compound & symmetry & functional & result \\
\hline
La1 Ni3 Sn2 & P-62m, #189 & r2SCAN meta-GGA & interband ε2 (3 eV) 11; interband ε2 (5 eV) 7.8 \\
Hf1 Zr2 & Cmcm, #63 & r2SCAN meta-GGA & states at the Fermi level 0.69 per eV per atom \\
C$_{4}$H$_{10}$CoKN$_{2}$O$_{7}$ & P2/c, #13 & r2SCAN+U+rVV10 shifted to the HSE06 gap & onset of direct absorption at 1 per μm 5.23 eV; calculated onset above band gap 0.01 eV; onset of direct absorption at 10 per μm 5.39 eV; direct absorption at 589 nm 0.00 per μm; efficiency of an ideal solar cell 0.5 μm thick by direct absorption 0.0 % \\
LiTlAg2Br6 & R3 & r2SCAN+rVV10 & mean Bader basin volume (Li) 4.0 Å³; mean Bader basin volume (Tl) 19.8 Å³; mean Bader basin volume (Ag) 20.5 Å³; mean Bader basin volume (Br) 33.8 Å³ \\
Ag1 Cu1 F6 Rb2 & Fm-3m, #225 & r2SCAN+U & energy above hull 14 meV/atom; density 4.99 g/cm³ \\
Ag6 Au3 In2 & C2/m, #12 & r2SCAN meta-GGA & formation energy -0.1 eV per atom \\
Mn (manganese metal) & R3c, #161 & r2SCAN meta-GGA & elastic constant (C11) 141 GPa; elastic constant (C12) 39.3 GPa; elastic constant (C13) 23.8 GPa; elastic constant (C33) 143 GPa; elastic constant (C44) 56.6 GPa; elastic constant (C14) 22.7 GPa \\
Ag1 Rh1 Sc4 & F-43m, #216 & r2SCAN meta-GGA & unscreened plasma energy of free electrons 1.13 eV; lowest plasmon 11.48 eV; sunlight absorbed by an opaque piece 43 %; daylight through a 10 nm film 21 %; mean interband ε2 from 800 to 2500 nm 34 \\